DFT results

[HSE] Mo₂NbTa₃ (P4/mmm): unit cell volume = 102.1 Å³, number of atoms in the cell = 6
[PBEsol+U] PbSb2O6 (C2/m): unit cell volume = 280.4 Å³, number of atoms in the cell = 18, volume per atom = 15.58 Å³